First-principles data

| Crystal | Symmetry | Functional | Result |
|---|---|---|---|
| Ba3Ca2Mg7 | R-3m | r²SCAN | hull distance 53 meV per atom; energy of cohesion 1.90 eV atom⁻¹; D(EF) 0.99 per eV per atom; bare Sommerfeld coefficient 28.1 mJ/(mol K²); density ρ 2.60 g/cm3 |
| TaNb2O6 | P42/mnm | r²SCAN | hull distance 37 meV per atom; energy of cohesion 7.02 eV atom⁻¹; D(EF) 0.24 per eV per atom; bare Sommerfeld coefficient 5.04 mJ/(mol K²); density ρ 7.19 g/cm3; spin-orbit-corrected formation energy per atom -2.813 eV atom⁻¹ |
| rhombohedral BiAlO3 | - | r²SCAN | average linear thermal expansion coefficient at 300 K 7.271 ppm/K; overall Grueneisen parameter (T = 300 K) 1.049; heat capacity Cp at 300 K 95.30 J/(mol K); third-law entropy at 298.15 K 98.10 J/(mol K) |
| SrCu4Si | Cmmm | r²SCAN | hull distance 47 meV per atom; energy of cohesion 3.84 eV atom⁻¹; D(EF) 0.42 per eV per atom; bare Sommerfeld coefficient 5.88 mJ/(mol K²); density ρ 6.52 g/cm3 |